At the DFT-r2SCAN level, NaSbN2 in #122 shows a magnetic moment of 0.00 μB/formula unit.

At the r2SCAN+rVV10 level, CuAsSe in #62 shows a magnetic moment of 0.00 μB/formula unit.

According to DFT-r2SCAN, BaLaSnS in #63 has a magnetic moment of 0.00 μB/formula unit.

At the DFT-PBEsol level, Cu2AlGa3O8 in #166 (remark: another spin order may be lower) shows a magnetic moment of 2.00 μB/formula unit.

According to DFT-r2SCAN, TiNb3In10 in #38 has a magnetic moment of 0.00 μB/formula unit.

According to DFT-r2SCAN, LiIn14RuO24 in #2 (remark: the magnetic order is undecided) has a magnetic moment of 3.00 μB/formula unit.

According to DFT (LDA), La2NiSiO6 in #123 (remark: another spin order may be lower) has a magnetic moment of 0.54 μB/formula unit.

At the DFT-r2SCAN level, TiAl2GaO6 in #146 (remark: another spin order may be lower) shows a magnetic moment of 1.0 μB/formula unit.

At the DFT-r2SCAN level, Fe3CoRh4 in #229 shows a magnetic moment of 16.34 μB/formula unit.

At the DFT-r2SCAN level, K3NiCrO4 in #63 (remark: another spin order may be lower) shows a magnetic moment of 3.00 μB/formula unit.

At the DFT-r2SCAN level, FeCo6 in #12 shows a magnetic moment of 14.33 μB/formula unit.

At the DFT-r2SCAN level, Co2HfGe in #194 shows a magnetic moment of 0.00 μB/formula unit.

According to LDA+SOC, PuZnGa in #74 (remark: another spin order may be lower) has a magnetic moment of 4.60 μB/formula unit.

According to DFT-PBEsol, BaSrV4Mo2O16 in C2/m (remark: another spin order may be lower) has a magnetic moment of 3.69 μB/formula unit.

According to DFT-HSE06, rhombohedral BiFeO3 in R3c has a magnetic moment of 0.00 μB/formula unit.

According to DFT-PBE, Zr9Mn4P in #63 has a magnetic moment of 0.34 μB/formula unit.